Formula  Space group  Functional  Strongest infrared line wavenumber [cm^-1]  Infrared intensity IIR of the strongest IR-active phonon [km/mol]  Total infrared intensity [km/mol]  Wavenumber of the highest-lying longitudinal polar phonon [cm^-1]
La2IrO5  #87  r2SCAN and PBEsol+U  604  2293  8712  678